DFT results

With DFT-r2SCAN, we obtain for Ag3GeSe2S2 (C2) a permittivity at 633 nm (ε1) of 5.0 and a permittivity at 633 nm (ε2) of 0.90.

With DFT-r2SCAN, we obtain for V2MoMn (Fm-3m) a permittivity at 633 nm (ε1) of 6.8 and a permittivity at 633 nm (ε2) of 26.

Calculations on Sc3NiZn8 (R3m) with DFT-r2SCAN yield a permittivity at 633 nm (ε1) of -8.0 and a permittivity at 633 nm (ε2) of 20.

With DFT-r2SCAN, we obtain for MgHf3 (I4/mmm) a permittivity at 633 nm (ε1) of -2.1 and a permittivity at 633 nm (ε2) of 21.

With DFT-r2SCAN, we obtain for PrAuPb (P63/mmc) a permittivity at 633 nm (ε1) of -3.0 and a permittivity at 633 nm (ε2) of 17.

Calculations on Y6Cu5Zn (Cmmm) with DFT-r2SCAN yield a permittivity at 633 nm (ε1) of -2.4 and a permittivity at 633 nm (ε2) of 7.0.

With DFT-r2SCAN, we obtain for ZrRh (Cmcm) a permittivity at 633 nm (ε1) of 0.88 and a permittivity at 633 nm (ε2) of 21.

Calculations on BaRhSn2Ge (I4mm) with DFT-r2SCAN yield a permittivity at 633 nm (ε1) of 0.07 and a permittivity at 633 nm (ε2) of 15.

Calculations on MgAg6Al (P-6m2) with DFT-r2SCAN yield a permittivity at 633 nm (ε1) of -20 and a permittivity at 633 nm (ε2) of 7.1.

Calculations on Ca3ZrZn4 (P4/mmm) with DFT-r2SCAN yield a permittivity at 633 nm (ε1) of -4.6 and a permittivity at 633 nm (ε2) of 10.

Calculations on Sr2CaGeN (P4/mmm) with r²SCAN+rVV10 yield a permittivity at 633 nm (ε1) of 4.4 and a permittivity at 633 nm (ε2) of 1.7.

With DFT-r2SCAN, we obtain for Hf2Ru5B2Sb (P4/mbm) a permittivity at 633 nm (ε1) of 16 and a permittivity at 633 nm (ε2) of 20.